Calculated properties

According to r2SCAN+rVV10, AuS (space group C2/m) has a C46 of 2.9 GPa.

At the r2SCAN+rVV10 level, C12H8CdN8 (space group C2/c) shows a C46 of 0.4 GPa.

At the r²SCAN level, NiPd2As2 (space group Ibam) shows a C44 of 38.2 GPa, a C55 of 58.9 GPa and a C66 of 47.2 GPa.

At the r2SCAN+U level, La₄NiCo₃O₁₂ (space group P1̄) shows a C11 of 243 GPa, a C12 of 120 GPa, a C13 of 97.9 GPa, a C22 of 287 GPa, a C23 of 140 GPa and a C33 of 262 GPa.

At the r²SCAN level, YbGa₂Al₂ (space group I4/mmm) shows a C11 of 124 GPa, a C12 of 31.0 GPa, a C13 of 45.5 GPa, a C33 of 151 GPa, a C44 of 39.2 GPa and a C66 of 38.6 GPa.

At the r²SCAN level, Ag₅Ga (space group C2/m) shows a C11 of 142 GPa, a C12 of 83.2 GPa, a C13 of 74.2 GPa, a C22 of 143 GPa, a C23 of 73.7 GPa and a C33 of 152 GPa.

At the r²SCAN level, BaTi₂O₅ (space group C2) shows a C11 of 252 GPa, a C12 of 98.4 GPa, a C13 of 94.2 GPa, a C22 of 229 GPa, a C23 of 98.6 GPa and a C33 of 154 GPa.

According to r²SCAN, Cu₅Zn₄Te₃O₁₈ (space group C2/c) has a C46 of 8.0 GPa.

At the r2SCAN+rVV10 level, C₂₀H₂₈N₆O₆ (space group P1̄) shows a C11 of 29.0 GPa, a C12 of 8.4 GPa, a C13 of 14.9 GPa, a C22 of 19.6 GPa, a C23 of 11.1 GPa and a C33 of 26.4 GPa.

At the r2SCAN+rVV10 level, ScSb3Te6 (space group R-3m) shows a C11 of 75.2 GPa, a C12 of 19.4 GPa, a C13 of 17.0 GPa, a C33 of 33.7 GPa, a C44 of 16.9 GPa and a C14 of 8.3 GPa.

At the r²SCAN level, Ti₂Pd₂Au (space group Cmcm) shows a C44 of 29.8 GPa, a C55 of 65.6 GPa and a C66 of 60.4 GPa.

According to r²SCAN, Y₃Mg₂Pd₂ (space group Cmmm) has a C44 of 23.6 GPa, a C55 of 47.8 GPa and a C66 of 44.0 GPa.

According to r²SCAN, Ba₂TiSnO₆ (space group Fm3̄m) has a C11 of 299 GPa, a C12 of 104 GPa and a C44 of 116 GPa.

At the r²SCAN level, Sr2Ni3CuGe2 (space group P3m1) shows a C11 of 186 GPa, a C12 of 70.9 GPa, a C13 of 23.4 GPa, a C33 of 117 GPa, a C44 of 16.3 GPa and a C14 of 0.3 GPa.

At the r²SCAN level, TiV₂B (space group Cmcm) shows a C11 of 345 GPa, a C12 of 106 GPa, a C13 of 130 GPa, a C22 of 348 GPa, a C23 of 124 GPa and a C33 of 332 GPa.

According to r²SCAN, Ta₁₂MoO₃₃ (space group C2) has a C46 of 2.2 GPa.

According to r2SCAN+rVV10, CH₆N₆O₅ (space group P1̄) has a C45 of -1.1 GPa, a C46 of -0.2 GPa and a C56 of -1.3 GPa.

At the r²SCAN level, Ca₃In₃Ga (space group C2/m) shows a C44 of 36.7 GPa, a C55 of 29.3 GPa, a C66 of 18.0 GPa, a C15 of -3.8 GPa, a C25 of 7.5 GPa and a C35 of -4.2 GPa.

According to r2SCAN+rVV10, BaAuS6 (space group P-1) has a C44 of 10.4 GPa, a C55 of 19.5 GPa, a C66 of 16.7 GPa, a C14 of -1.9 GPa, a C15 of -9.3 GPa and a C16 of 0.0 GPa.

According to r2SCAN+rVV10, C₂₁H₁₈O₇ (space group P1) has a C11 of 15.6 GPa, a C12 of 7.4 GPa, a C13 of 7.8 GPa, a C22 of 18.8 GPa, a C23 of 10.0 GPa and a C33 of 35.4 GPa.

At the r²SCAN level, Y3Pd2Ge4 (space group C2/m) shows a C46 of 1.6 GPa.

At the r2SCAN+U level, MnTiO₄ (space group P2/c) shows a C46 of 12.8 GPa.

At the r2SCAN+U and HSE06 level, BiCrAsO₆ (space group C2) shows a C11 of 321 GPa, a C12 of 126 GPa, a C13 of 97.5 GPa, a C22 of 308 GPa, a C23 of 92.8 GPa and a C33 of 199 GPa.

At the r2SCAN+rVV10 level, Ba2AgP2 (space group C2/m) shows a C46 of 1.7 GPa.